orthorhombic Bi$_{2}$SiO$_{5}$ [Cmc2$_{1}$, orthorhombic] by r²SCAN with the gap of HSE06, with independent particles => film's extinction coefficient k at 193 nm 1.24, film's refractive index n at 193 nm 2.65